DFT-PBE predicts that NbAs [I41md] has a cell volume V (Z = 4) of 143.4 Å³.

DFT-r2SCAN gives YCoGe2 [Cmcm] a cell volume V of 280.2 Å³ and a number of atoms in the cell of 16.

MACE-MPA-0 (machine-learned potential) gives AlCo [P-6m2] a cell volume V (Z = 1) of 24.26 Å³.

DFT-r2SCAN gives Bi3SeS3 [P21/m] a cell volume V (Z = 2) of 403.2 Å³.

DFT-PBE gives Er2CoGa8 [P4/mmm] a cell volume V (Z = 1) of 197.4 Å³.

DFT-r2SCAN gives RbN [P-62m] a cell volume V of 283.0 Å³, a number of formula units Z of 6 and a volume per atom of 23.58 Å³.

DFT (LDA) gives LiAuSb [F-43m] a cell volume V (Z = 4) of 245.7 Å³.

DFT (LDA) predicts that RhAl [P4/mmm] has a cell volume V of 25.76 Å³ and a number of atoms in the cell of 2.

optB88-vdW gives AgYS2 [I41/amd] a cell volume V of 354.7 Å³ and a number of formula units Z of 4.

DFT-PBE predicts that BiSc3Se2Te4 [Pm] has a cell volume V (10 atoms) of 315.7 Å³.

BLYP predicts that RbBiO3 [Pm-3m] has a cell volume V of 89.44 Å³ and a number of atoms in the cell of 5.

PET-OMAD-S (machine-learned potential) gives SrZn3 [C2/m] a cell volume V (Z = 6) of 470.2 Å³ and a volume per atom of 19.59 Å³.